Calculated properties

InSnO3I (Pmmm) by DFT-PBE => volume of the conventional unit cell (Z = 1) 109.8 Å³, volume per atom 18.30 Å³
C11H7ClFN3O (Cc) by r²SCAN+rVV10 => volume of the conventional unit cell 1007 Å³, number of formula units Z 4
CaPbTi2O6 (Pmm2) by MACE-MPA-0 (machine-learned potential) (remark: doubtful: it relaxed to a cell whose proportions differ from the given one's by over 8%) => volume of the conventional unit cell 138.0 Å³, number of atoms in the cell 10
Al4Zr3C6 (R-3m) by DFT-PBEsol => volume of the conventional unit cell (hexagonal axes, Z = 3) 468.2 Å³
CdMnS2 (P-3m1) by DFT-r2SCAN (remark: not the ground state) => volume of the conventional unit cell 76.43 Å³, number of formula units Z 1
CuMoO3 (P-1) by DFT-r2SCAN => volume of the conventional unit cell (Z = 2) 148.4 Å³
La2TiFeS6 (Fm-3m) by SevenNet-l3i5 (machine-learned potential) => volume of the conventional unit cell 789.5 Å³, number of formula units Z 4
InGa2P2Sb (Imm2) by SevenNet-0 (machine-learned potential) => volume of the conventional unit cell (12 atoms) 302.6 Å³
KHS (I4mm) by DFT-HSE06 => volume of the conventional unit cell (Z = 2) 156.4 Å³
LiCuSi4P6 (Cm) by TM => volume of the conventional unit cell (Z = 2) 431.7 Å³
PbSn2Se3 (P-3m1) by HSEsol => volume of the conventional unit cell 161.1 Å³, number of formula units Z 1, volume per atom 26.85 Å³
YZnSbO (P4/nmm) by MACE-MPA-0 (machine-learned potential) => volume of the conventional unit cell 162.0 Å³, number of formula units Z 2
TiO2-II (Pbcn) by DFT-r2SCAN => volume of the conventional unit cell (Z = 4) 122.6 Å³, volume per atom 10.22 Å³
rock-salt SrS (Fm-3m) by SevenNet-0 (machine-learned potential) => volume of the conventional unit cell 223.0 Å³, number of atoms in the cell 8, volume per atom 27.88 Å³
Au3Sn (Pmmn) by DFT-PBEsol => volume of the conventional unit cell (Z = 2) 148.2 Å³
Ba2CaSb2 (P-3m1) by DFT-r2SCAN => volume of the conventional unit cell 206.8 Å³, number of atoms in the cell 5
Y2PdGa12 (P4/nbm) by DFT-r2SCAN => volume of the conventional unit cell 555.9 Å³, number of atoms in the cell 30
AgCu4Sn (F-43m) by vdW-DF-cx => volume of the conventional unit cell 338.5 Å³, number of atoms in the cell 24, volume per atom 14.10 Å³
In4As3Se (I-42m) by r²SCAN+rVV10 => volume of the conventional unit cell (16 atoms) 472.2 Å³
MoGa2Si (P4/nmm) by DFT-r2SCAN => volume of the conventional unit cell 1220 Å³, number of atoms in the cell 80
Ca2Al2Te5 (P-3m1) by rev-vdW-DF2 => volume of the conventional unit cell 295.5 Å³, number of atoms in the cell 9, volume per atom 32.84 Å³
Ba3Lu4O9 (R32) by DFT-r2SCAN => volume of the conventional unit cell (hexagonal axes) 775.7 Å³, number of atoms in the cell 48, volume per atom 16.16 Å³
WV4C5 (P3m1) by DFT-r2SCAN => volume of the conventional unit cell (Z = 1) 105.4 Å³
Ti3TaC (Pm-3m) by DFT-r2SCAN => volume of the conventional unit cell (5 atoms) 74.92 Å³
Nb2V3Si3B (Cmcm) by DFT-r2SCAN => volume of the conventional unit cell (Z = 4) 470.2 Å³, volume per atom 13.06 Å³
Pd2CuSn4 (R-3m) by DFT-PBEsol => volume of the conventional unit cell (hexagonal axes, Z = 3) 429.3 Å³
K3Mn2P2F (P4/nmm) by DFT-r2SCAN => volume of the conventional unit cell (Z = 2) 355.0 Å³
NaLaSiSe4 (I-4) by r²SCAN+rVV10 => volume of the conventional unit cell 363.9 Å³, number of formula units Z 2
NbVW2 (F-43m) by rSCAN => volume of the conventional unit cell 251.0 Å³, number of atoms in the cell 16
ordered In0.5Ga0.5N (Cm) by DFT-r2SCAN => volume of the conventional unit cell (16 atoms) 214.1 Å³
V2RuNi2Si4 (P3m1) by SCAN+rVV10 => volume of the conventional unit cell (Z = 1) 125.1 Å³
ZnGeTe2 (R3m) by rev-vdW-DF2 => volume of the conventional unit cell (hexagonal axes, 12 atoms) 348.5 Å³